Calculated properties

| compound | space group | method | remark | result |
|---|---|---|---|---|
| Cu2CrNb2O8 | C2/c | PBE+U | - | unit cell volume 594.9 Å³; number of atoms in the cell 52 |
| Ti4InSbN2 | P-6m2 | r²SCAN | - | volume of the conventional unit cell (8 atoms) 116.2 Å³ |
| Sr2InTaO6 | P2_1/c | MACE-MPA-0 (machine-learned potential) | - | volume of the unit cell 277.5 Å³; number of formula units Z 2 |
| AlF2Br | C2/m | r2SCAN+D3(BJ) | - | volume of the unit cell (16 atoms) 333.1 Å³ |
| MgCdHgS3 | Imm2 | r²SCAN | - | conventional cell volume 295.7 Å³; number of formula units Z 2 |
| NaLi2AgI4 | I-42m | GGA-PBEsol | - | volume of the unit cell (Z = 2) 558.7 Å³ |
| ZnInAlO4 | Imma | MACE-MPA-0 (machine-learned potential) | - | unit-cell volume (Z = 4) 322.6 Å³ |
| TiNbPt8 | P4/m | r²SCAN | - | unit-cell volume 154.1 Å³; number of formula units Z 1 |
| CaGa4O7 | C2/c | SevenNet-0 (machine-learned potential) | - | cell volume V (Z = 4) 674.1 Å³; volume per atom 14.04 Å³ |
| AlB5N5As | P1 | PBE+D3(BJ) | doubtful: it relaxed to a cell whose proportions differ from the given one's by over 8% | conventional cell volume 147.3 Å³; number of formula units Z 1; volume per atom 12.27 Å³ |
| CsKV2N4 | F-43m | r²SCAN | - | volume of the conventional unit cell 565.3 Å³; number of formula units Z 4 |
| AgIr7 | P4/mmm | OFR2 | - | unit cell volume 115.7 Å³; number of formula units Z 1 |
| CsMgScF6 | F-43m | r²SCAN | - | volume of the conventional unit cell (Z = 4) 556.9 Å³ |
| rock-salt NbC | Fm-3m | PET-OMat-S (machine-learned potential) | - | volume of the unit cell 91.41 Å³; number of formula units Z 4 |
| YGa2AlN4 | P-42m | GGA-PBE | - | unit cell volume 104.0 Å³; number of formula units Z 1 |
| Zr3SnH | Pm-3m | GGA-PBEsol | - | cell volume 87.04 Å³; number of atoms in the cell 5; volume per atom 17.41 Å³ |
| AuGa | I4/mcm | r²SCAN | - | unit cell volume (16 atoms) 372.3 Å³ |
| LiSmS2 | R-3m | r²SCAN | - | volume of the unit cell (hexagonal axes) 256.2 Å³; number of atoms in the cell 12 |
| Ni3Cu4 | I4/mmm | EAM (force field) | - | conventional cell volume 160.2 Å³; number of formula units Z 2 |
| Fe3Co2 | R-3m | r²SCAN | - | conventional cell volume (hexagonal axes) 171.6 Å³; number of formula units Z 3; volume per atom 11.44 Å³ |
| La2CdN | Cmcm | r²SCAN | - | volume of the unit cell 385.6 Å³; number of atoms in the cell 16 |
| Ni3C | P6_322 | SevenNet-l3i5 (machine-learned potential) | - | conventional cell volume (8 atoms) 78.82 Å³; volume per atom 9.852 Å³ |
| Nd7Ru8O24 | Pm | r²SCAN | - | volume of the conventional unit cell (39 atoms) 480.9 Å³ |
| BaSrAl8 | Cmmm | GGA-PBEsol | - | cell volume V 447.5 Å³; number of formula units Z 2 |
| Sr2LaPaAs4 | P2/m | r2SCAN+rVV10 | - | cell volume 230.7 Å³; number of atoms in the cell 8 |
| MoWCo6 | P-6m2 | EAM (force field) | - | unit cell volume 97.36 Å³; number of formula units Z 1 |
| HfSe2 | Pa-3 | LDA | - | unit-cell volume 271.9 Å³; number of atoms in the cell 12 |
| rhombohedral Bi2Se3 | R-3m | LDA | - | unit cell volume (hexagonal axes) 409.2 Å³; number of atoms in the cell 15; volume per atom 27.28 Å³ |
| WRu6Al5 | Cmmm | GGA-PBEsol | - | unit-cell volume 322.3 Å³; number of atoms in the cell 24 |
| LiTa3Rh4Sb4 | I-42m | r²SCAN | - | cell volume 465.8 Å³; number of formula units Z 2 |
| Si2H2Se3 | P6_1 | r²SCAN | - | unit-cell volume 1029 Å³; number of atoms in the cell 42 |
| Cd4Zn2SeS3Te2 | C2 | r²SCAN | - | cell volume V 641.9 Å³; number of formula units Z 2 |